Computed values

r2SCAN predicts that Au2InGa2 (P63/mmc) has a vibrational entropy at 50 K of 38.0 J/(mol K), a vibrational entropy at 100 K of 95.0 J/(mol K), a vibrational entropy at 200 K of 171.0 J/(mol K), a vibrational entropy at 298 K of 219.0 J/(mol K), a vibrational entropy at 600 K of 305.0 J/(mol K) and a vibrational entropy at 1000 K of 368.5 J/(mol K).
r2SCAN gives BaLu2S4 (Pnma) a vibrational entropy at 50 K of 27.3 J/(mol K), a vibrational entropy at 100 K of 81.2 J/(mol K), a vibrational entropy at 200 K of 172.2 J/(mol K), a vibrational entropy at 298 K of 235.2 J/(mol K), a vibrational entropy at 600 K of 352.8 J/(mol K) and a vibrational entropy at 1000 K of 441.0 J/(mol K).
r2SCAN gives CaGa2O4 (Pna21) a vibrational entropy at 50 K of 9.8 J/(mol K), a vibrational entropy at 100 K of 36.4 J/(mol K), a vibrational entropy at 200 K of 93.1 J/(mol K), a vibrational entropy at 298 K of 141.4 J/(mol K), a vibrational entropy at 600 K of 245.0 J/(mol K) and a vibrational entropy at 1000 K of 329.7 J/(mol K).
r2SCAN gives Rb3AuSi4 (Pmmn) a vibrational entropy at 50 K of 69.6 J/(mol K), a vibrational entropy at 100 K of 148.8 J/(mol K), a vibrational entropy at 200 K of 255.2 J/(mol K), a vibrational entropy at 298 K of 326.4 J/(mol K), a vibrational entropy at 600 K of 460.8 J/(mol K) and a vibrational entropy at 1000 K of 561.6 J/(mol K).
r2SCAN gives Mg2Rh5GaB2 (P4/mbm) a vibrational entropy at 50 K of 14 J/(mol K), a vibrational entropy at 100 K of 66 J/(mol K), a vibrational entropy at 200 K of 173 J/(mol K), a vibrational entropy at 298 K of 255 J/(mol K), a vibrational entropy at 600 K of 416 J/(mol K) and a vibrational entropy at 1000 K of 540 J/(mol K).
r2SCAN gives Sc2S3 (C2/m) a vibrational entropy at 50 K of 6.5 J/(mol K), a vibrational entropy at 100 K of 31.0 J/(mol K), a vibrational entropy at 200 K of 86.0 J/(mol K), a vibrational entropy at 298 K of 128.0 J/(mol K), a vibrational entropy at 600 K of 210.5 J/(mol K) and a vibrational entropy at 1000 K of 273.0 J/(mol K). Experimentally, Sc2S3 (Fddd) has a standard entropy of 29.5 cal/(mol K) (298 K).
r2SCAN+rVV10 predicts that BaYAgSe3 (Cmcm) has a vibrational entropy at 50 K of 39.0 J/(mol K), a vibrational entropy at 100 K of 103.8 J/(mol K), a vibrational entropy at 200 K of 194.4 J/(mol K), a vibrational entropy at 298 K of 250.8 J/(mol K), a vibrational entropy at 600 K of 354.0 J/(mol K) and a vibrational entropy at 1000 K of 430.2 J/(mol K).
r2SCAN+U predicts that Mg6FeO8 (Fm-3m) has a vibrational entropy at 50 K of 3 J/(mol K), a vibrational entropy at 100 K of 22 J/(mol K), a vibrational entropy at 200 K of 108 J/(mol K), a vibrational entropy at 298 K of 202 J/(mol K), a vibrational entropy at 600 K of 422 J/(mol K) and a vibrational entropy at 1000 K of 602 J/(mol K).
r2SCAN+rVV10 gives Ba2Bi2S5 (C2/m) a vibrational entropy at 50 K of 60.3 J/(mol K), a vibrational entropy at 100 K of 149.4 J/(mol K), a vibrational entropy at 200 K of 279.0 J/(mol K), a vibrational entropy at 298 K of 362.7 J/(mol K), a vibrational entropy at 600 K of 515.7 J/(mol K) and a vibrational entropy at 1000 K of 630.0 J/(mol K).
r2SCAN gives CaY2Ge4O12 (Cmme) a vibrational entropy at 50 K of 21 J/(mol K), a vibrational entropy at 100 K of 87 J/(mol K), a vibrational entropy at 200 K of 236 J/(mol K), a vibrational entropy at 298 K of 361 J/(mol K), a vibrational entropy at 600 K of 638 J/(mol K) and a vibrational entropy at 1000 K of 866 J/(mol K).
r2SCAN+U gives CaLa2VO6 (P21/c) a vibrational entropy at 50 K of 16 J/(mol K), a vibrational entropy at 100 K of 58 J/(mol K), a vibrational entropy at 200 K of 146 J/(mol K), a vibrational entropy at 298 K of 220 J/(mol K), a vibrational entropy at 600 K of 376 J/(mol K) and a vibrational entropy at 1000 K of 499 J/(mol K).
r2SCAN gives mullite-type Bi2Ga2Al2O9 a vibrational entropy at 50 K of 22 J/(mol K), a vibrational entropy at 100 K of 74 J/(mol K), a vibrational entropy at 200 K of 184 J/(mol K), a vibrational entropy at 298 K of 284 J/(mol K), a vibrational entropy at 600 K of 502 J/(mol K) and a vibrational entropy at 1000 K of 684 J/(mol K).
r2SCAN+U gives KNiCl3 (P63cm) a vibrational entropy at 50 K of 27.5 J/(mol K), a vibrational entropy at 100 K of 72.5 J/(mol K), a vibrational entropy at 200 K of 142.0 J/(mol K), a vibrational entropy at 298 K of 188.0 J/(mol K), a vibrational entropy at 600 K of 272.5 J/(mol K) and a vibrational entropy at 1000 K of 336.0 J/(mol K).
r2SCAN gives BaGaGeH (P3m1) a vibrational entropy at 50 K of 16.4 J/(mol K), a vibrational entropy at 100 K of 47.2 J/(mol K), a vibrational entropy at 200 K of 91.2 J/(mol K), a vibrational entropy at 298 K of 120.8 J/(mol K), a vibrational entropy at 600 K of 179.2 J/(mol K) and a vibrational entropy at 1000 K of 226.8 J/(mol K).
r2SCAN+rVV10 predicts that Y3Au3Bi4 (I-43d) has a vibrational entropy at 50 K of 89 J/(mol K), a vibrational entropy at 100 K of 213 J/(mol K), a vibrational entropy at 200 K of 370 J/(mol K), a vibrational entropy at 298 K of 467 J/(mol K), a vibrational entropy at 600 K of 639 J/(mol K) and a vibrational entropy at 1000 K of 766 J/(mol K).
r2SCAN+U gives BaMn2FeSi2O9 (C2) a vibrational entropy at 50 K of 20 J/(mol K), a vibrational entropy at 100 K of 72 J/(mol K), a vibrational entropy at 200 K of 184 J/(mol K), a vibrational entropy at 298 K of 282 J/(mol K), a vibrational entropy at 600 K of 495 J/(mol K) and a vibrational entropy at 1000 K of 674 J/(mol K).